Calculations on InAlAsSb in Pmmn with PBEsol yield a cell volume of 178.7 Å³ and a number of formula units Z of 2.
With r2SCAN, we obtain for Ra3CaAm2O9 in P-3m1 a unit-cell volume (Z = 1) of 251.2 Å³ and a volume per atom of 16.75 Å³.
Calculations on Mg2AuCu in P4/mmm with r²SCAN+rVV10 yield a volume of the conventional unit cell (4 atoms) of 64.71 Å³.
With PET-MAD-S 1.6 (machine-learned potential), we obtain for CdSnN2 in I-42d a volume of the conventional unit cell (Z = 4) of 249.7 Å³ and a volume per atom of 15.60 Å³.